DFT results

Crystal, Symmetry, Method, Incompressibility [GPa]
Sr7SnP6, Ibam, r²SCAN+rVV10, 42
hexagonal Sc2AuC, P6_3/mmc, DFT (r2SCAN), 112